Q: What does GGA-PBE give for hexagonal MgSnN2 (magnesium tin nitride) (#187)?
A: The unit cell volume is 53.21 Å³ and the number of atoms in the cell is 4.